Simulation summary

We ran r2SCAN+rVV10 on Te2S3 (P21, monoclinic) and found that its net magnetic moment μ is 0.0 μB per atom.

When YFe3Ir2 (P6/mmm, hexagonal) is calculated with r²SCAN, the net magnetic moment μ is 0.0 μB per atom.

When CoPSe (Pmn21) is calculated with r²SCAN, the net magnetic moment μ is 0.0 μB per atom.

When Gd(CN2)F (Cmcm) is calculated with r²SCAN, the net magnetic moment μ is 0.0 μB per atom.

We ran r2SCAN+rVV10 on CdMnGe (P4/nmm) (on the lattice of CdMnSi) and found that its net magnetic moment μ is 0.0 μB per atom.

We ran r²SCAN on Ta2NiAl3 (P63/mmc, hexagonal) and found that its net magnetic moment μ is 0.0 μB per atom.

We ran r²SCAN on Co3Pd5 (P4/mmm, tetragonal) (under biaxial strain of +3% in the (001) plane, other dimensions fixed) and found that its net magnetic moment μ is 1.0 μB per atom.

We ran WC on Mg2V3O8 (C2/m, monoclinic) (+1.5% (001) biaxial strain) and found that its net magnetic moment μ is 0.1 μB per atom.